First-principles data

We ran r2SCAN on Sr on Hf's site next to Ti on Hf's site in HfO2 (Pca21) (remark: the host may rearrange around Sr_Hf–Ti_Hf(0)) and found that its metastable (0/-) charge transition level above the VBM is 0.67 eV.